* Tc2W2H3 (Pbam, no. 55): r2SCAN meta-GGA total magnetic moment 0.00 μB/formula unit
* cobalt blue (CoAl2O4): r2SCAN meta-GGA net moment 0.00 μB per formula unit
* CrCu2Na2Te4 (C2/m, no. 12): HSE06 hybrid DFT (remark: other calculations of this phase find no net moment) magnetic moment 2.67 μB/formula unit
* Cu3MgO4 (P-43m, no. 215): MS2 (remark: another spin order may be lower) total magnetic moment per formula unit 3.00 μB
* AlCuCaSr (R3m, no. 160): r²SCAN+rVV10 total spin moment 0.27 μB per formula unit
* Ni13O14 (R-3, no. 148): r²SCAN+U magnetic moment 0.00 μB/formula unit
* Au2PdY (Pmmn, no. 59): DFT-LDA net moment 0.00 μB per formula unit
* Fe3RhSi4 (R3): vdW-DF-cx net magnetic moment 1.35 μB per formula unit
* TiV15O24 (P1): r²SCAN+U (remark: the magnetic order is undecided) magnetic moment per formula unit 5.00 μB
* Na2LiFe3O6 (C2/m): HSE06 hybrid DFT (remark: another spin order may be lower) magnetic moment 15.0 μB/formula unit
* rock-salt CaTe (Fm-3m): r2SCAN meta-GGA net moment per formula unit 0.00 μB
* In2Sr3Si3O12 (Ia-3d, no. 230): r2SCAN meta-GGA total magnetic moment per formula unit 0.00 μB